First-principles data

intermetallic Y$_2$ZrPd$_3$Al$_3$ (Amm2) by r²SCAN (remark: metallic, and in good metals electrons carry most of the heat) -> K/μ 2.93, P-wave velocity V$_P$ 5.04 km/s, S-wave velocity V$_S$ 2.44 km/s, mean sound velocity v$_m$ 2.74 km/s, Debye temperature 305 K, minimum lattice thermal conductivity 0.77 W/(m K)
MgCdSnF6 (P312) by r²SCAN -> distance between the nearest magnesium and fluorine atoms 2.00 angstrom, distance between the nearest cadmium and fluorine atoms 2.23 angstrom, distance between the nearest tin and fluorine atoms 2.42 angstrom